crystal  space group  system  theory  lowest ω_opt(Γ) (< 0 if imaginary) [1/cm]
orthorhombic Mg₃MoP₄  No. 31  uniaxial [100] strain of +1%, laterally clamped  DFT (r2SCAN)  65.14
beta-Li₃Sb  -  shear strain of +3.6% between the [110] and [001] directions  hybrid DFT (HSE06)  150.6
spinel Ni₂GeO₄  -  biaxial ε∥ = +2%, (001) plane  PET-OMat-S (machine-learned potential)  141.9
trigonal InSc₃N₂As₂  No. 156  -  DFT (r2SCAN)  22.25